{"formula": "nickel ultraphosphate (NiP4O11)", "sg": "No. 14", "xc": "r2SCAN+U", "electron effective mass m* [m0]": 8.20}
{"formula": "Mg2Te3", "sg": "C2/c", "xc": "r2SCAN+rVV10", "electron effective mass m* [m0]": 0.31}
{"formula": "BiTaBaO6", "sg": "No. 149", "xc": "GGA-PBEsol", "electron effective mass m* [m0]": 0.47}
{"formula": "LiBaAcO3", "sg": "Cmcm", "xc": "r²SCAN", "electron effective mass m* [m0]": 0.62}
{"formula": "Ba2In2O5", "sg": "I-42m", "xc": "PBEsol+D3", "electron effective mass m* [m0]": 0.33}
{"formula": "Sn2Ga2Se5", "sg": "No. 33", "xc": "r2SCAN+rVV10", "electron effective mass m* [m0]": 0.46}
{"formula": "In2AgLiS4", "sg": "No. 82", "xc": "r²SCAN", "electron effective mass m* [m0]": 0.23}
{"formula": "antimony sulfide (Sb2S3)", "sg": "No. 11", "xc": "HSE06+D3(BJ)", "remark": "doubtful", "electron effective mass m* [m0]": 0.30}
{"formula": "zinc tungstate (ZnWO4)", "sg": "No. 13", "case": "biaxially strained by +2% in the (010) plane", "xc": "GAM", "electron effective mass m* [m0]": 1.90}
{"formula": "Sn2LiNaCl6", "sg": "No. 146", "xc": "DFT-LDA", "electron effective mass m* [m0]": 1.18}
{"formula": "Rb3LaSm2S6", "sg": "C2/m", "xc": "r2SCAN+rVV10", "electron effective mass m* [m0]": 0.60}
{"formula": "AgYBaF6", "sg": "No. 163", "xc": "r²SCAN", "electron effective mass m* [m0]": 0.65}